DFT results

Ir5 Pt3 in P4/mmm, no. 123 by LDA => unit cell volume 113.9 Å³, number of formula units Z 1, volume per atom 14.24 Å³
Mg2 O16 Sn2 Te1 Zn7 in C2, no. 5 by HSE06 => unit cell volume (Z = 4) 1275 Å³
Ca3 Pb3 Sr2 in P6<sub>3</sub>/mcm, no. 193 by r2SCAN+rVV10 => unit cell volume (Z = 2) 568.2 Å³, volume per atom 35.51 Å³
Hf1 Mo1 Nb2 in F-43m, no. 216 by r2SCAN => unit cell volume (Z = 4) 289.0 Å³